{"formula": "TiIr2Al8", "sg": "Immm", "xc": "r2SCAN meta-GGA", "N_3d(EF) of Ti in states/(eV·Ti atom)": 0.99, "N_5d(EF) of Ir in states/(eV·Ir atom)": 0.21, "N_3p(EF) of Al in states/(eV·Al atom)": 0.14}